Formula & Symmetry & Functional & Remark & Result \\
\hline
UTa2WC4 & P63/mmc & r²SCAN & - & unit cell volume (16 atoms) 186.4 Å³; volume per atom 11.65 Å³ \\
Ga$_{3}$AlSb$_{4}$ & Amm2, #38 & PET-MAD-S 1.6 (machine-learned potential) & - & unit-cell volume 465.2 Å³; number of atoms in the cell 16; volume per atom 29.08 Å³ \\
LiTiO2 & P-1 & r2SCAN+U & - & conventional cell volume 151.8 Å³; number of formula units Z 4 \\
Li$_{2}$CrO$_{2}$ & P$\bar{3}$m1, #164 & MACE-MPA-0 (machine-learned potential) & not the ground state & unit cell volume (Z = 1) 64.97 Å³ \\